Q: What does DFT-r2SCAN give for RhSbO4 in P21/c?
A: The compression modulus is 221 GPa.

Task: estimate the DFT-r2SCAN result for triclinic Lu3Y13O24 in No. 1.
Answer: compression modulus 151 GPa

Q: What does r²SCAN+rVV10 give for monoclinic Ca5MgSe6 in No. 12?
A: The compression modulus is 56 GPa.

Q: What does DFT-r2SCAN give for hexagonal Zr2GaN in No. 194?
A: The compression modulus is 156 GPa.

Q: What does DFT-r2SCAN give for SrCd3O4 in Cmmm?
A: The compression modulus is 130 GPa.

Task: estimate the r²SCAN+rVV10 result for orthorhombic LaSnBi in No. 63.
Answer: compression modulus 57 GPa

Q: What does DFT-r2SCAN give for tetragonal NaAlGe in No. 129?
A: The compression modulus is 42 GPa.

Q: What does DFT-r2SCAN give for cubic RbMnN2 in No. 227?
A: The compression modulus is 128 GPa.